compound, case, theory, remark, formation energy (charge 0) [eV]
non-crystalline Ta2O5, "H interstitial (H(i)), site-averaged, EF − E_VBM = 0, H2 molecules as the reservoir", DFT-HSE06, this method failed its lab check; a learned potential made the glass; the carrier often lies away from the defect, 0.82